Calculated properties

In experiments on GaS (P63/mmc), the density is 3.8 g/cm³. When beta-GaS (space group P6₃/mmc) is calculated with DFT (PBE), the D_calc is 3.33 g cm⁻³, the signed distance to the hull of all other phases (positive above) is -91 meV/atom and the cohesive energy is 3.50 eV/atom.
In the lab, ISbTe (Pnma) shows a density of 5.96 g/cm³ (298 K, X-ray). We ran optB86b-vdW on ISbTe (space group Pnma) and found that its D_calc is 5.72 g cm⁻³.
As measured, BiN2Th2 (I4/mmm) has a density of 10.3 g/cm³ ((Na0.25Bi0.75)2O2Cl type, X-ray density). We ran DFT (PBEsol) on BiN₂Th₂ (space group I4/mmm) and found that its D_calc is 10.32 g cm⁻³ and its DOS at EF is 0.17 per eV per atom.
When ISiTh (space group P3̄m1) is calculated with r2SCAN+rVV10, the D_calc is 7.26 g cm⁻³, the signed distance to the hull of all other phases (positive above) is -59 meV/atom, the cohesive energy is 5.29 eV/atom and the DOS at EF is 0.27 per eV per atom.
When AsZr (space group Pnma) is calculated with DFT (PBE), the D_calc is 7.12 g cm⁻³, the signed distance to the hull of all other phases (positive above) is 232 meV/atom, the cohesive energy is 5.52 eV/atom and the DOS at EF is 0.60 per eV per atom.
When OTi (C2/m) is measured, the density is 4.93 g/cm³ (α, monoclinic, theoretical density). When OTi (phase not stated) is measured, the cohesive energy is 6.44 eV per atom. When α-OTi is calculated with r2SCAN+rVV10, the D_calc is 4.99 g cm⁻³, the signed distance to the hull of all other phases (positive above) is 64 meV/atom, the cohesive energy is 6.69 eV/atom and the DOS at EF is 0.14 per eV per atom.
Experimentally, K2P2Pd (Cmcm) has a density of 3.142 g/cm³ (K2PdAs2 type, X-ray). We ran r2SCAN+rVV10 on K₂P₂Pd (space group Cmcm) and found that its D_calc is 3.19 g cm⁻³ and its signed distance to the hull of all other phases (positive above) is -64 meV/atom.
We ran DFT (PBEsol) on IrO₆Os₂ (space group P4₂/mnm) and found that its D_calc is 11.72 g cm⁻³ and its DOS at EF is 0.54 per eV per atom.
We ran r2SCAN+rVV10 on Cs₂HgPt (space group P3̄m1) and found that its D_calc is 6.98 g cm⁻³, its cohesive energy is 2.33 eV/atom and its DOS at EF is 0.347 per eV per atom.
When Cs2ThCl6 (space group Fm-3m) is calculated with DFT (PBE), the D_calc is 3.44 g cm⁻³, the signed distance to the hull of all other phases (positive above) is 7 meV/atom and the cohesive energy is 4.03 eV/atom.
We ran DFT-LDA on HgO₃Ti (space group R3̄c) and found that its D_calc is 8.96 g cm⁻³.
When HgO₆V₂ (space group C2/c) is calculated with r2SCAN+rVV10, the D_calc is 6.14 g cm⁻³, the signed distance to the hull of all other phases (positive above) is 45 meV/atom and the cohesive energy is 5.13 eV/atom.